First-principles data

[r2SCAN meta-GGA] A15 triniobium germanide (Nb3Ge) [Pm-3n]: ΔE_hull = 50 meV/atom, cohesive energy per atom = 6.13 eV/atom, total DOS at the Fermi energy = 1.34 per eV per atom, band-structure Sommerfeld coefficient γ_band = 12.64 mJ/(mol K²), ρ_calc = 8.56 g/cm^3 [expt.: Sommerfeld coefficient 30 mJ/(mol K²) (A15), density 8.47 g/cm³ (β-W type, X-ray density)]
[r2SCAN meta-GGA] CrRh4ZnGa2 [P4/mmm]: ΔE_hull = 0.0 meV/atom, cohesive energy per atom = 4.64 eV/atom, total DOS at the Fermi energy = 0.62 per eV per atom, band-structure Sommerfeld coefficient γ_band = 11.76 mJ/(mol K²), ρ_calc = 10.32 g/cm^3